| Crystal | Symmetry | Method | Result |
|---|---|---|---|
| Sr2NiCu | R3m, No. 160 | PBEsol+DMFT | electronic heat capacity coefficient γ 8.596 mJ/(mol K²) |
| ScO (scandium(II) oxide) | R-3m, No. 166 | r²SCAN | energy above hull 100 meV/atom; cohesive energy 6.55 eV/atom; states at Fermi level 0.17 per eV per atom; unenhanced Sommerfeld coefficient 0.80 mJ/(mol K²); density 3.56 g/cm³ |